Q: What does AM05 give for Ru4GeSi [No. 187] (remark: another spin order may be lower)?
A: The net magnetic moment is 1.34 μB/formula unit.

Q: What does GGA-PBE give for Zr2Nb3Sb3 [No. 193]?
A: The net magnetic moment is 0.29 μB/formula unit.